At the DFT-r2SCAN level, Ca4SiN4 in P-1, #2 shows an energy above hull of 20 meV/atom, a cohesive energy of 4.81 eV/atom and a density of 3.12 g/cm³.
At the DFT-r2SCAN level, SrS2 in I4/mcm shows an energy above hull of 22 meV/atom, a cohesive energy of 4.19 eV/atom and a density of 3.49 g/cm³.
At the r2SCAN+U+rVV10 level, FeZrI6 in P-31m, #162 shows an energy above hull of 3 meV/atom, a density of 5.05 g/cm³ and a formation energy with spin-orbit coupling of -0.806 eV/atom.
At the r2SCAN+rVV10 level, C4H8Br4STe in P-1, #2 shows an energy above hull of 19 meV/atom, a cohesive energy of 3.63 eV/atom, a density of 3.09 g/cm³ and a formation energy with spin-orbit coupling of -0.233 eV/atom.